Calculated properties

NdSn5Sb4 (R-3m) | PBEsol (remark: 4f moments left out) | total spin moment: 0.00 μB/formula unit
GaNi4Ce (Cmmm) | PBEsol | total magnetic moment: 0.00 μB/formula unit
AgLuTe2 (P-421m) | r2SCAN+rVV10 | magnetic moment: 0.00 μB per formula unit
ZnBaB2O5 (C2) | HSE06 | total spin moment: 0.00 μB/formula unit